According to PBEsol+DMFT, bcc Nb (+1% equibiaxial strain in (001)) has an electronic heat capacity coefficient γ of 3.966 mJ/(mol K²). Experiment gives unstrained Nb (Im-3m) a Sommerfeld coefficient of 7.8 mJ/(mol K²) (normal state, low-temperature specific heat).
At the PBEsol+DMFT level, Pt2Co3 [R-3m, rhombohedral] shows an electronic heat capacity coefficient γ of 92.20 mJ/(mol K²).
According to PBEsol+DMFT, MnGe2 [I4/mcm, tetragonal] has an electronic heat capacity coefficient γ of 23.331 mJ/(mol K²).
At the PBEsol+DMFT level, Cu2Co3PtAl2 [Pmmm, orthorhombic] shows an electronic heat capacity coefficient γ of 100.56 mJ/(mol K²).
According to PBEsol+DMFT, Mn3MoCo4 [I4/mmm, tetragonal] has an electronic heat capacity coefficient γ of 78.944 mJ/(mol K²).
According to PBEsol+DMFT, Ni7Pt [P4/mmm, tetragonal] has an electronic heat capacity coefficient γ of 128.56 mJ/(mol K²).
According to PBEsol+DMFT, K2ScRuO6 [Amm2, orthorhombic] (at the lattice parameters of K2TiRuO6) has an electronic heat capacity coefficient γ of 13.03 mJ/(mol K²).
At the PBEsol+DMFT level, ordered Nb3Al0.5Ga0.5 [Pm-3, cubic] shows an electronic heat capacity coefficient γ of 17.160 mJ/(mol K²).
At the PBEsol+DMFT level, FeSi [Pm-3m, cubic] shows an electronic heat capacity coefficient γ of 1.938 mJ/(mol K²). Measurements on FeSi (cubic, P213) find a Sommerfeld coefficient of 5.1 mJ/(mol K²) (linear term below 0.1 K, from defect-induced carriers).
According to PBEsol+DMFT, TaNb2 [I4/mmm, tetragonal] has an electronic heat capacity coefficient γ of 10.293 mJ/(mol K²).
According to PBEsol+DMFT, Fe2GaC [C2/m, monoclinic] (remark: not the ground state) has an electronic heat capacity coefficient γ of 27.496 mJ/(mol K²).
At the PBEsol+DMFT level, AuBiCo6In4 [P3m1, trigonal] shows an electronic heat capacity coefficient γ of 41.86 mJ/(mol K²).